DFT results

wurtz-stannite Li2CdGeS4 was studied in r2SCAN, where its conventional cell volume (16 atoms) equals 341.1 Å³. Within PBE, tetragonal LuOs2Si2 (I4/mmm) is found to have a conventional cell volume of 165.5 Å³ and a number of formula units Z of 2. monoclinic Ga4Si (C2/m) was studied in r2SCAN, where its conventional cell volume equals 788.4 Å³ and its number of atoms in the cell equals 40. rhombohedral TiTa4S10 (R3m) was studied in r2SCAN, where its conventional cell volume (hexagonal axes) equals 924.8 Å³ and its number of atoms in the cell equals 45. rhombohedral Al3Ni2 (R-3m) was studied in AM05, where its conventional cell volume (hexagonal axes) equals 193.9 Å³ and its number of atoms in the cell equals 15. Within r2SCAN, chalcopyrite-type zinc tin antimonide is found to have a conventional cell volume (Z = 4) of 504.7 Å³. Ba2NiHg (R3m) was studied in HSE06, where its conventional cell volume (hexagonal axes, 12 atoms) equals 473.6 Å³. monoclinic Sc8C4N (C2/m) was studied in r2SCAN, where its conventional cell volume (26 atoms) equals 413.1 Å³ and its volume per atom equals 15.89 Å³. Sn2TiS3Se3 (R3) was studied in LDA, where its conventional cell volume (hexagonal axes, Z = 3) equals 605.8 Å³. Y2Zn4AlGa3 (C222) was studied in PBEsol, where its conventional cell volume equals 351.8 Å³ and its number of formula units Z equals 2. Within PBE, CoRhAl2 (P4/mmm) is found to have a conventional cell volume (4 atoms) of 50.37 Å³ and a volume per atom of 12.59 Å³. hexagonal Hf2Zr2CN3 (P-6m2) was studied in PBEsol, where its conventional cell volume (Z = 1) equals 98.80 Å³. Within r²SCAN+rVV10, hexagonal H2SiCO (P-62m) is found to have a conventional cell volume (15 atoms) of 150.2 Å³. monoclinic NiB8 (C2/m) was studied in r2SCAN, where its conventional cell volume (144 atoms) equals 1067 Å³ and its volume per atom equals 7.410 Å³. tetragonal calcium wolframate (I41/amd) was studied in SevenNet-0 (machine-learned potential), where its conventional cell volume (24 atoms) equals 380.1 Å³. Al8As7Bi (Pmm2) was studied in PET-OMat-S (machine-learned potential), where its conventional cell volume (16 atoms) equals 394.0 Å³. Within HSEsol, Ba3Bi2Si3O12 (P-1) is found to have a conventional cell volume of 640.0 Å³ and a number of atoms in the cell of 40. triclinic NaCa3Gd4Ti3Ta4NbO28 (P1) was studied in r2SCAN, where its conventional cell volume equals 550.4 Å³ and its number of atoms in the cell equals 44. SiSn (P63mc) was studied in HSE06, where its conventional cell volume (8 atoms) equals 216.1 Å³. Within PBEsol, trigonal MoWN2 (P3m1) is found to have a conventional cell volume of 119.9 Å³ and a number of formula units Z of 3. monoclinic Sr2CeCrO6 (P21/c) was studied in r²SCAN+U, where its conventional cell volume (Z = 2) equals 271.0 Å³. Within MACE-MPA-0 (machine-learned potential), VTi2C2 (P63/mmc) is found to have a conventional cell volume of 118.3 Å³ and a number of formula units Z of 2. orthorhombic TmPtAl (Pnma) was studied in r2SCAN, where its conventional cell volume (12 atoms) equals 227.0 Å³ and its volume per atom equals 18.92 Å³. Within rev-vdW-DF2, rhombohedral diantimony trisulfide (R-3m) is found to have a conventional cell volume (hexagonal axes, 15 atoms) of 366.3 Å³ and a volume per atom of 24.42 Å³. Within r²SCAN+rVV10, cubic calcium monotelluride (F-43m) is found to have a conventional cell volume of 349.5 Å³ and a number of atoms in the cell of 8. Within MACE-MPA-0 (machine-learned potential), orthorhombic Mn5In (Cmmm) is found to have a conventional cell volume (12 atoms) of 157.5 Å³ and a volume per atom of 13.12 Å³. cubic ordered K0.25Li1.75O (P-43m) was studied in rSCAN, where its conventional cell volume (12 atoms) equals 120.6 Å³. Within r2SCAN, tetragonal ScFeC (P42/mmc) is found to have a conventional cell volume (Z = 2) of 81.06 Å³. C15 TaV2 was studied in TPSS, where its conventional cell volume equals 356.0 Å³, its number of atoms in the cell equals 24 and its volume per atom equals 14.83 Å³. orthorhombic TiGe (Pnma) was studied in PBEsol, where its conventional cell volume equals 124.9 Å³, its number of formula units Z equals 4 and its volume per atom equals 15.61 Å³. hexagonal TaGa2 (P63/mmc) was studied in r2SCAN, where its conventional cell volume (Z = 4) equals 184.1 Å³ and its volume per atom equals 15.34 Å³. rhombohedral Ba2Pt6GaAs (R-3m) was studied in PET-OMat-S (machine-learned potential), where its conventional cell volume (hexagonal axes) equals 675.4 Å³ and its number of formula units Z equals 3.